We ran DFT-r2SCAN on orthorhombic AuSc2As (Cmcm) and found that its interband imaginary permittivity ε″ at 3 eV is 12 and its interband imaginary permittivity ε″ at 5 eV is 7.3.
We ran DFT-r2SCAN on LaRhCuAl5 (Imm2) and found that its interband imaginary permittivity ε″ at 3 eV is 13 and its interband imaginary permittivity ε″ at 5 eV is 8.4.
When SrMgAu4Sn2 (R-3m) is calculated with DFT-r2SCAN, the interband imaginary permittivity ε″ at 0.5 eV is 58, the interband imaginary permittivity ε″ at 0.75 eV is 91, the interband imaginary permittivity ε″ at 1 eV is 61, the interband imaginary permittivity ε″ at 1.25 eV is 31, the interband imaginary permittivity ε″ at 1.5 eV is 23 and the interband imaginary permittivity ε″ at 2 eV is 17.
When rhombohedral Cu4MgSc2Y (R-3m) is calculated with DFT-r2SCAN, the interband imaginary permittivity ε″ at 3 eV is 7.9 and the interband imaginary permittivity ε″ at 5 eV is 7.9.
We ran DFT-r2SCAN on orthorhombic Ga3AuLa2 (Fmmm) and found that its interband imaginary permittivity ε″ at 0.5 eV is 64, its interband imaginary permittivity ε″ at 0.75 eV is 36, its interband imaginary permittivity ε″ at 1 eV is 24, its interband imaginary permittivity ε″ at 1.25 eV is 25, its interband imaginary permittivity ε″ at 1.5 eV is 18 and its interband imaginary permittivity ε″ at 2 eV is 13.
We ran DFT-r2SCAN on monoclinic ScSi2 (C2/m) and found that its interband imaginary permittivity ε″ at 0.5 eV is 65, its interband imaginary permittivity ε″ at 0.75 eV is 50, its interband imaginary permittivity ε″ at 1 eV is 37, its interband imaginary permittivity ε″ at 1.25 eV is 31, its interband imaginary permittivity ε″ at 1.5 eV is 28 and its interband imaginary permittivity ε″ at 2 eV is 21.
We ran DFT-r2SCAN on tetragonal Mn2YBaS5 (P4/mmm) and found that its interband imaginary permittivity ε″ at 3 eV is 7.2 and its interband imaginary permittivity ε″ at 5 eV is 5.3.
We ran r2SCAN+rVV10 on rhombohedral PaOBr2 (R3m) and found that its interband imaginary permittivity ε″ at 3 eV is 0.52 and its interband imaginary permittivity ε″ at 5 eV is 3.2.
We ran DFT-r2SCAN on Mg5NiPd2In2 (P4/mbm) and found that its interband imaginary permittivity ε″ at 3 eV is 8.1 and its interband imaginary permittivity ε″ at 5 eV is 3.1.
When Nb4SnC2Se (P-6m2) is calculated with DFT-r2SCAN, the interband imaginary permittivity ε″ at 0.5 eV is 51, the interband imaginary permittivity ε″ at 0.75 eV is 42, the interband imaginary permittivity ε″ at 1 eV is 48, the interband imaginary permittivity ε″ at 1.25 eV is 34, the interband imaginary permittivity ε″ at 1.5 eV is 31 and the interband imaginary permittivity ε″ at 2 eV is 18.
When Ba8Rh3Pt (R-3m) is calculated with r2SCAN+rVV10, the interband imaginary permittivity ε″ at 3 eV is 7.5 and the interband imaginary permittivity ε″ at 5 eV is 2.8.
When cubic SnAg2La (Fm-3m) is calculated with DFT-r2SCAN, the interband imaginary permittivity ε″ at 0.5 eV is 17, the interband imaginary permittivity ε″ at 0.75 eV is 20, the interband imaginary permittivity ε″ at 1 eV is 23, the interband imaginary permittivity ε″ at 1.25 eV is 21, the interband imaginary permittivity ε″ at 1.5 eV is 24 and the interband imaginary permittivity ε″ at 2 eV is 16.
We ran DFT-r2SCAN on orthorhombic ZnSc4S2 (Cmcm) and found that its interband imaginary permittivity ε″ at 3 eV is 7.1 and its interband imaginary permittivity ε″ at 5 eV is 6.5.
We ran DFT-r2SCAN on TaVP (Pnma) and found that its interband imaginary permittivity ε″ at 0.5 eV is 99, its interband imaginary permittivity ε″ at 0.75 eV is 62, its interband imaginary permittivity ε″ at 1 eV is 40, its interband imaginary permittivity ε″ at 1.25 eV is 26, its interband imaginary permittivity ε″ at 1.5 eV is 24 and its interband imaginary permittivity ε″ at 2 eV is 24.
We ran DFT-r2SCAN on rhombohedral Al2Pt7Sr3 (R-3m) and found that its interband imaginary permittivity ε″ at 3 eV is 9.0 and its interband imaginary permittivity ε″ at 5 eV is 4.9.
We ran DFT-r2SCAN on hexagonal ZnCaGe (P6_3/mmc) and found that its interband imaginary permittivity ε″ at 0.5 eV is 1.9, its interband imaginary permittivity ε″ at 0.75 eV is 0.05, its interband imaginary permittivity ε″ at 1 eV is 0.06, its interband imaginary permittivity ε″ at 1.25 eV is 12, its interband imaginary permittivity ε″ at 1.5 eV is 31 and its interband imaginary permittivity ε″ at 2 eV is 27.